crystal; space group; theory; remark; result
Y3N2; R-3m, rhombohedral; r2SCAN+rVV10; -; "cell volume V (hexagonal axes) 275.1 Å³; number of atoms in the cell 15"
Zr2TiSiO8; C2/m, monoclinic; rigid-ion Morse (force field); -; "cell volume V 265.2 Å³; number of formula units Z 2"
HfZr3S6Se2; R-3m; r2SCANh; -; "cell volume V (hexagonal axes) 871.4 Å³; number of formula units Z 3; volume per atom 24.21 Å³"
Cr2NiCuO8; C2/m, monoclinic; r2SCAN+U; -; "cell volume V 280.3 Å³; number of formula units Z 2"
IrZn2TlSe4; P-3m1, trigonal; HSE06 hybrid DFT; -; cell volume V (8 atoms) 184.9 Å³
NiPd6Zn; P4/mmm; r2SCAN meta-GGA; -; "cell volume V 114.2 Å³; number of atoms in the cell 8"
LiCdC12; P6/mmm; DFT (PBE); doubtful; "cell volume V (14 atoms) 194.0 Å³; volume per atom 13.86 Å³"
Be2Cd3S3Te2; I-4m2, tetragonal; r2SCAN meta-GGA; -; cell volume V (20 atoms) 483.3 Å³
Be2SrF6; P2, monoclinic; r2SCAN meta-GGA; -; "cell volume V 112.9 Å³; number of formula units Z 1"
ScMnMgS4; C2/c, monoclinic; r2SCAN meta-GGA; -; "cell volume V 577.4 Å³; number of formula units Z 4"
GaLiSSe; I212121, orthorhombic; HSE06 hybrid DFT; -; "cell volume V (Z = 4) 346.1 Å³; volume per atom 21.63 Å³"
AlSr2GeP; P21/m, monoclinic; MACE-MPA-0 (machine-learned potential); -; "cell volume V 289.6 Å³; number of formula units Z 2; volume per atom 28.96 Å³"
Zn3Be2Se3Te2; R3m, rhombohedral; r2SCAN meta-GGA; -; "cell volume V (hexagonal axes, Z = 3) 682.5 Å³; volume per atom 22.75 Å³"
ZnSrF5; C2/c, monoclinic; r2SCAN meta-GGA; -; "cell volume V 442.7 Å³; number of formula units Z 4; volume per atom 15.81 Å³"
CuSr2O2Br; R-3m, rhombohedral; DFT (PBE); -; "cell volume V (hexagonal axes) 410.9 Å³; number of formula units Z 3"
NbYS4; P2/c, monoclinic; r2SCAN meta-GGA; -; "cell volume V 262.1 Å³; number of atoms in the cell 12"
Nb4CN; P21/m; PET-OMAD-S (machine-learned potential); -; "cell volume V 163.1 Å³; number of atoms in the cell 12"
V3Te2; I4/mmm, tetragonal; rVV10; -; cell volume V (10 atoms) 199.8 Å³
Mo3Sc2Si4; Pnma, orthorhombic; r2SCAN meta-GGA; -; cell volume V (Z = 4) 559.4 Å³
Al2Ga3V3; Pmmm, orthorhombic; PET-OMAD-S (machine-learned potential); -; "cell volume V 111.5 Å³; number of atoms in the cell 8"
GaAlPBi; Pmm2, orthorhombic; DFT (PBE); -; "cell volume V 105.9 Å³; number of atoms in the cell 4; volume per atom 26.48 Å³"
NbAs; I41md, tetragonal; HSEsol; -; cell volume V (8 atoms) 135.3 Å³
TaV3O10; P1; BEEF-vdW; -; cell volume V (Z = 1) 158.7 Å³
NaRb5SOTe; P4mm, tetragonal; r2SCAN meta-GGA; -; "cell volume V 380.0 Å³; number of atoms in the cell 9"
NaLiCaBr4; Pnma; r2SCAN meta-GGA; -; cell volume V (Z = 4) 819.0 Å³
AuCuPdMg; I-4m2, tetragonal; r2SCAN meta-GGA; -; "cell volume V 119.8 Å³; number of atoms in the cell 8"
tetragonal TlS; I4/mcm, tetragonal; vdW-DF2; -; "cell volume V 485.8 Å³; number of formula units Z 8"
Ni2CoW; I4/mmm, tetragonal; PET-OMat-S (machine-learned potential); -; "cell volume V 94.30 Å³; number of atoms in the cell 8"
IrGe; Pnma, orthorhombic; r2SCAN+D4; -; cell volume V (8 atoms) 123.8 Å³
Zn5MgO6; P31m, trigonal; HSE06 hybrid DFT; -; "cell volume V (12 atoms) 143.0 Å³; volume per atom 11.92 Å³"
Zn2Ti; Fd-3m, cubic; MACE-MPA-0 (machine-learned potential); -; cell volume V (Z = 8) 362.2 Å³
Mn; Im-3m, cubic; PET-OMat-S (machine-learned potential); not the ground state; "cell volume V 22.62 Å³; number of atoms in the cell 2"